Calculated properties

SrIr4Si3 [P4/mmm, no. 123] by r2SCAN => magnetic moment 0.00 μB per formula unit
Cd2ZnSe3 [Cc, no. 9] by r²SCAN+rVV10 => net magnetic moment 0.00 μB per formula unit
La2BiCoTiN3 [P4/nmm, no. 129] by PBEsol => net magnetic moment 0.00 μB per formula unit
C7H7CeN2O8 [P-1] by r²SCAN+rVV10 => magnetic moment per formula unit 1.0 μB
BaNiInO4 [P3, no. 143] by r²SCAN+U (remark: the magnetic order is undecided) => magnetic moment per formula unit 1.00 μB
Ba6ZnN2 [C2/m, no. 12] by r²SCAN+rVV10 => total magnetic moment 0.00 μB per formula unit
CoPt2Cu [P4/mmm] by r2SCAN => total spin moment 2.66 μB per formula unit
Ba2Hf7O16 [R-3] by r2SCAN => magnetic moment per formula unit 0.00 μB
CrRuO4 [P21/m] by r²SCAN+U => total spin moment 0.00 μB per formula unit
Ti2TaAu2C2 [R-3m, no. 166] by r2SCAN => total magnetic moment 0.00 μB/formula unit
PdP2 (palladium diphosphide) [Pa-3, no. 205] by r2SCAN => net moment per formula unit 0.00 μB
Ge3Se2S [Pnma, no. 62] by r²SCAN+rVV10 => total magnetic moment per formula unit 0.00 μB
BaGeO2 [Cc, no. 9] by r2SCAN => magnetic moment 0.00 μB per formula unit
Au7P10I [P-31m, no. 162] by r2SCAN => net moment per formula unit 0.00 μB
NaMnScO3 [R3m, no. 160] by r²SCAN+U => net moment 0.00 μB/formula unit
CoPt4Ga2 [Ibam, no. 72] by r2SCAN => net moment per formula unit 0.00 μB
Ba2BiAt [R-3m, no. 166] by r²SCAN+rVV10 => total spin moment 0.00 μB per formula unit
SmCrTeO6 [P-31c, no. 163] by PBE0 (remark: 4f moments left out) => net moment per formula unit 0.00 μB
K6CdF8 [Fm-3m, no. 225] by r2SCAN => total magnetic moment 0.00 μB/formula unit
K4Mn2OsAs4 [I-42m] by r²SCAN+rVV10 => magnetic moment 0.00 μB per formula unit
Mn24Al5 [I-43m, no. 217] by r2SCAN => net moment per formula unit 0.00 μB
Li2Mo3S4 [R-3, no. 148] by B3LYP => magnetic moment 0.00 μB/formula unit
SnP [R3m] by r2SCAN => net moment per formula unit 0.00 μB
KAlSe2 [I-42d, no. 122] by PBE => total spin moment per formula unit 0.00 μB